Q: What does DFT-r2SCAN give for Ge2 Y1 (Cmmm)?
A: The volume of the unit cell is 512.4 Å³ and the number of atoms in the cell is 24.

Task: estimate the PET-OMat-S+D3(BJ) (machine-learned potential) result for Ba2 Hf1 O6 Pd1 (Fm-3m).
Answer: unit-cell volume (Z = 4) 549.3 Å³

Task: estimate the MACE-MPA-0 (machine-learned potential) result for Au1 Pd1 (Imma).
Answer: cell volume V 267.1 Å³ and number of formula units Z 8

Task: estimate the DFT-r2SCAN result for O7 P1 Sc3 (R3m).
Answer: cell volume (hexagonal axes) 432.3 Å³, number of atoms in the cell 33 and volume per atom 13.10 Å³